DFT results

r2SCAN+rVV10 predicts that triclinic C16H20CuN4O6 (space group P-1) has a C11 of 21.5 GPa, a C12 of 13.4 GPa, a C13 of 34.2 GPa, a C22 of 38.3 GPa, a C23 of 18.3 GPa and a C33 of 68.5 GPa.